Simulation summary

Calculations on Ba2O17P6 (P21/c) with r²SCAN yield an electron density of states mass of 0.58 m_e, an effective density of conduction states at 300 K of 1.1e+19 per cm³, a distance to the next conduction band of 0.25 eV, a hole mass of 35 m_e, a hole density of states mass of 18 m_e and an effective density of valence states at 300 K of 1.9e+21 per cm³.
With r2SCAN+U, we obtain for lithium thallium cerium bromide (LiTl2CeBr6) (P21/c) a field gradient Vzz (Li) of -0.015 ×10²¹ V/m², a field gradient's asymmetry (Li) of 0.84, a quadrupole coupling size (Li) of 0.015 MHz, a highest NQR line (Li) of 0.008 MHz, a field gradient Vzz (Tl) of -3.96 ×10²¹ V/m² and a field gradient's asymmetry (Tl) of 0.27.
With rigid-ion Morse (force field), we obtain for zinc metasilicate (R3c) a lowest optical phonon at the zone centre (negative if imaginary) of 169.0 cm⁻¹.
With r²SCAN, we obtain for a neutral Si vacancy in CsCl-type CoSi (Pm-3m) (Si-rich) a unrelaxed formation energy of -0.62 eV and a change of net moment of -0.9 μB.